{"compound": "TaMo", "space_group": "P4/nmm", "method": "DFT (PBEsol)", "remark": "without LO-TO splitting", "highest zone-center phonon frequency [cm-1]": 264}
{"compound": "tau-MnAl", "space_group": "P4/mmm", "method": "DFT (r2SCAN)", "formation energy [eV/atom]": -0.32, "experimental value": "MnAl (phase not stated): formation enthalpy = -43.4 kJ/mol"}
{"compound": "NaGaH4", "space_group": "Cmcm", "method": "DFT (r2SCAN)", "shear modulus [GPa]": 7.6, "Young's modulus [GPa]": 19}
{"compound": "CeLuIr4Si4", "space_group": "P4/mmm", "method": "DFT (PBE)", "density [g/cm³]": 11.93, "energy above competing phases [meV/atom]": 5, "cohesive energy [eV/atom]": 6.64, "states at Fermi level [per eV per atom]": 0.71}
{"compound": "cubic diamond (C)", "system": "+2% (001) biaxial strain, out-of-plane dimension fixed", "method": "PET-OMAD-S+D3(BJ) (machine-learned potential)", "energy relative to the unstrained cell [meV/atom]": 15.00, "mean in-plane stress, positive in tension [GPa]": 21.04}
{"compound": "RbCaSb", "space_group": "P4/nmm", "method": "DFT (PBE)", "density [g/cm³]": 3.29, "energy above competing phases [meV/atom]": -97, "cohesive energy [eV/atom]": 2.61}
{"compound": "Th2Ir2In", "space_group": "P4/mbm", "method": "DFT (r2SCAN)", "density [g/cm³]": 13.83, "energy above competing phases [meV/atom]": 31, "cohesive energy [eV/atom]": 6.63, "states at Fermi level [per eV per atom]": 0.58}
{"compound": "SrGaH5", "space_group": "P21", "method": "hybrid DFT (HSE06)", "calculated band gap [eV]": 2.80}